At the r2SCAN+rVV10 level, cubic NaAg3I4 [P-43m, #215] shows a volume of the unit cell (Z = 1) of 291.7 Å³.
At the LDA level, Mg2SSe [Cm] shows a volume of the unit cell of 385.8 Å³, a number of formula units Z of 4 and a volume per atom of 24.11 Å³.
At the r2SCAN level, InSn2F5 [P-1] shows a volume of the unit cell (Z = 2) of 319.8 Å³ and a volume per atom of 19.99 Å³.
According to r2SCAN, monoclinic Cu2HgO4 [C2/m, #12] has a volume of the unit cell of 192.1 Å³, a number of atoms in the cell of 14 and a volume per atom of 13.72 Å³.
According to SevenNet-l3i5 (machine-learned potential), O3-NaCrO2 (remark: not the ground state) has a volume of the unit cell (hexagonal axes, 12 atoms) of 129.0 Å³ and a volume per atom of 10.75 Å³.
According to MS-B86bl, Y3CoZn2Al3 [P-62m] has a volume of the unit cell of 176.9 Å³, a number of formula units Z of 1 and a volume per atom of 19.66 Å³.
At the r2SCAN+U level, rhombohedral CuFeO3 [R-3, #148] shows a volume of the unit cell (hexagonal axes) of 292.8 Å³, a number of atoms in the cell of 30 and a volume per atom of 9.760 Å³.
At the r2SCAN+D4+SOC level, Cd8SeTe7 [Pmm2] shows a volume of the unit cell of 543.4 Å³ and a number of atoms in the cell of 16.
At the PET-MAD-S 1.6 (machine-learned potential) level, tetragonal Mn2FeNi [P4/mmm, #123] shows a volume of the unit cell of 41.07 Å³ and a number of atoms in the cell of 4.
At the BLYP level, tetragonal Na2Ti2As2O [I4/mmm, #139] shows a volume of the unit cell of 264.3 Å³, a number of formula units Z of 2 and a volume per atom of 18.88 Å³.
At the PET-MAD-S 1.6 (machine-learned potential) level, monoclinic TaNbMo10 [C2/m, #12] shows a volume of the unit cell of 385.6 Å³ and a number of formula units Z of 2.
At the GFN1-xTB (tight binding) level, AlB3N3As [Imm2] (remark: doubtful: it relaxed to a cell whose proportions differ from the given one's by over 8%) shows a volume of the unit cell of 172.1 Å³ and a number of atoms in the cell of 16.